yttrium(III) phosphate (YPO4) in P2_1/c
functional: DFT-r2SCAN
electron polaron level depth (E_CBM − ε_pol): 1.73 eV
energy gain on self-trapping of an excess electron: 0.70 eV

fergusonite yttrium orthoniobate in C2/c
functional: DFT-r2SCAN
electron polaron level depth (E_CBM − ε_pol): 1.59 eV
energy gain on self-trapping of an excess electron: 0.65 eV

Ti2Sn3O10 in Cmm2
functional: DFT-r2SCAN
electron polaron level depth (E_CBM − ε_pol): 1.08 eV
energy gain on self-trapping of an excess electron: 0.36 eV
small electron polaron binding energy on a metal or metalloid site: 0.36 eV